Zr3Cu4Si2 (P-62m, hexagonal), zirconium 3d core state, reference: zirconium, in space group 194; r2SCAN; Fermi-referenced E_B 179.09 eV; chemical shift of the core level 0.29 eV; initial-state contribution to the binding energy shift 0.20 eV; screening contribution to the core-level shift 0.10 eV